We ran r2SCAN+rVV10 on Cs2Sc2Sb2S (I4/mmm) and found that its ρλ figure of merit along the worst transport axis is 233 ×10⁻¹⁶ Ω m².
We ran AK13 on cubic perovskite RbCaH3 (+2.4% (001) biaxial strain) (remark: doubtful) and found that its orientationally averaged effective hole mass (harmonic average) is 2.535 m₀.
When tetragonal P2 S8 Sr1 U1 (P42/mbc, No. 135) is calculated with r2SCAN+rVV10, the effective mass of electrons along the crystallographic c axis is 12 m₀.
When Ba2ScO3F (I4mm) is calculated with DFT (r2SCAN), the F_vib including zero-point energy at 50 K is 46 meV atom⁻¹, the F_vib including zero-point energy at 100 K is 43 meV atom⁻¹, the F_vib including zero-point energy at 200 K is 28 meV atom⁻¹, the F_vib including zero-point energy at 298 K is 5 meV atom⁻¹, the F_vib including zero-point energy at 600 K is -109 meV atom⁻¹ and the F_vib including zero-point energy at 1000 K is -317 meV atom⁻¹.
We ran r2SCAN+rVV10 on cubic Cl6 Cs2 K1 Tb1 (Fm-3m, No. 225) and found that its occupied Cl 3p band centre relative to the VBM is -0.85 eV.
We ran DFT (r2SCAN) on hexagonal ordered Ba0.4Ca0.6AlSi (P-6m2, No. 187) and found that its ρλ figure of merit along the worst transport axis is 66.8 ×10⁻¹⁶ Ω m².
When orthorhombic Ac1 Cs1 F6 Mg1 (Imma, No. 74) is calculated with DFT (r2SCAN), the electron DOS mass m_de is 0.50 m₀, the N_c at room temperature is 9e+18 cm⁻³, the ΔE to next CB is 1.17 eV, the valence-band hole effective mass is 12 m₀, the effective hole mass for density of states calculations is 15 m₀ and the hole effective density of states (Nv) at room temperature is 1.5e+21 cm⁻³.
We ran DFT (r2SCAN) on tetragonal Co2 Sc1 Ti2 (P4/mbm, No. 127) and found that its magnitude of C_Q(Ti) is 17.5 MHz, its highest nuclear quadrupole resonance frequency of titanium is 3.60 MHz, its EFG V_zz (Co) is 3.37 ×10²¹ V/m², its quadrupole asymmetry parameter for cobalt is 0.28, its magnitude of C_Q(Co) is 34.3 MHz and its highest nuclear quadrupole resonance frequency of cobalt is 7.29 MHz.
When C14H18HgI2N2 (P-1) is calculated with r2SCAN+rVV10, the N 2p orbital occupancy per atom is 3.4, the occupied N 2p band centre relative to the VBM is -3.93 eV, the H 1s orbital occupancy per atom is 0.7, the occupied H 1s band centre relative to the VBM is -4.96 eV, the Hg 5d orbital occupancy per atom is 9.9 and the occupied Hg 5d band centre relative to the VBM is -5.51 eV.
When monoclinic La1 Sb3 Se6 (P21/m, No. 11) is calculated with r2SCAN+rVV10, the stiffness coefficient c11 is 51.1 GPa, the stiffness coefficient c12 is 24.3 GPa, the stiffness coefficient c13 is 20.5 GPa, the stiffness coefficient c22 is 80.8 GPa, the stiffness coefficient c23 is 16.9 GPa and the stiffness coefficient c33 is 36.1 GPa.
When Ba4Y2Cu7O15 (Cmmm) is calculated with DFT (r2SCAN), the volume per atom is 13.3 Å³ per atom.
When a film of Y3Si5 on Si (001), with segregated Li is calculated with DFT (r2SCAN), the γ_int is 0.82 J/m2.